## W7V (P4/mmm)
r2SCAN meta-GGA results
volume: 15.6 Å³ per atom

## Ga3IrEu2 (P63/mmc)
r2SCAN meta-GGA results
real relative permittivity (n² − k²) at 633 nm: 3.5
imaginary permittivity ε″ at 633 nm: 18